1. Ba3FeF9 in Pnma: r2SCAN+U magnetisation 0.27 T
2. GeS2O8 in C2/m, monoclinic: r2SCAN+rVV10 nearest neighbours (S–O) 1.41 Å, nearest neighbours (Ge–O) 1.89 Å
3. Al3Sc(111) on Sn-ended Ti2SnC(0001) (211 MAX structure): r2SCAN+rVV10 work of separation 1.82 J/m², work of adhesion (at most twice the metal's surface energy) 1.82 J/m², contact angle 78 degrees, spacing 2.63 Å
4. CaTlSbCl6 in P312, trigonal: HSE06+BSE binding energy of the lowest direct exciton 0.805 eV, energy of the lowest bright exciton 3.323 eV, refractive index at 589 nm with excitons 2.217
5. Pt4Ir2Rh3 in C2/m, monoclinic: r²SCAN mean Bader basin volume (Rh) 13.2 Å³, mean Bader basin volume (Ir) 14.7 Å³, mean Bader basin volume (Pt) 15.4 Å³
6. amorphous Si0.132C0.868:H (32 at.% H, mass density 2.151 g cm⁻³): r2SCAN+rVV10 (remark: a learned potential made the glass) harmonic heat capacity (100 K) 0.197 J/(g K), harmonic heat capacity (150 K) 0.368 J/(g K), harmonic heat capacity (200 K) 0.543 J/(g K), harmonic heat capacity (250 K) 0.715 J/(g K), harmonic heat capacity (300 K) 0.881 J/(g K), harmonic heat capacity (400 K) 1.17 J/(g K)
7. C16H7CuN9 in P-1, triclinic: r2SCAN+rVV10 electrons per atom (filled shells, Cu 3d) 9.2, band centre from the valence band top (filled shells, Cu 3d) -2.91 eV, electrons per atom (filled shells, C 2p) 2.6, band centre from the valence band top (filled shells, C 2p) -5.65 eV, electrons per atom (filled shells, N 2p) 3.6, band centre from the valence band top (filled shells, N 2p) -4.47 eV
8. ordered Sn0.6Si0.2Ge0.2 in R3m, rhombohedral: PBEsol+D3 (remark: doubtful: it includes the strain energy of another functional's geometry) energy of mixing from Sn3Ge2 and Sn3Si2 in the R3m structure 3.248 meV/atom